Within r²SCAN, CrVO4-type indium vanadate (011) is found to have an adsorption energy of whole H2 in r2SCAN of -0.18 eV.